Simulation summary

With TM, we obtain for a two-dimensional structure of scandium indium sulfide ScInS$_3$ [Cmc2$_1$] (1 ML) a hole conductivity effective mass (directional harmonic mean) of 0.435 m0.

With r2SCAN+rVV10, we obtain for the barium zinc arsenide Ba$_3$Zn$_2$As$_4$ [C2/m] a formation energy per atom of -1.1 eV per atom.